DFT results

Task: estimate the DFT-HSE06 result for the (100) surface of Sc4RuCo (I422) (12.5 Å film).
Answer: work function φ 2.62 eV

Task: estimate the r²SCAN+rVV10 result for a (121)-oriented Ba1 Pd3 Sb1 surface (Imma, no. 74).
Answer: work function φ 3.90 eV

Task: estimate the DFT-r2SCAN result for a (205)-oriented Fe7 Mn6 surface (C2/m, no. 12).
Answer: work function φ 4.21 eV

Task: estimate the DFT-r2SCAN result for a (111)-oriented Cu3 Pd4 surface (C2/m, no. 12).
Answer: work function φ 4.97 eV

Q: What does DFT-r2SCAN give for a (111)-oriented Fe4 Pt1 W1 surface (F4̄3m, no. 216) (outermost layer Pt, subsurface Fe)?
A: The work function φ is 4.94 eV.

Task: estimate the SG4 result for a (001)-oriented Ag1 Au8 Pd2 surface (C2/m, no. 12) (film 12.3 angstroms in thickness).
Answer: work function φ 4.83 eV

Q: What does TM give for the (110) surface of RhAuCu2 (P4/mmm) (5.8 Å film)?
A: The work function φ is 5.02 eV.

Q: What does BEEF-vdW give for a (100)-oriented Fe2 Ga1 Ni1 surface (I4/mmm, no. 139) (film 3.5 angstroms in thickness)?
A: The work function φ is 4.53 eV.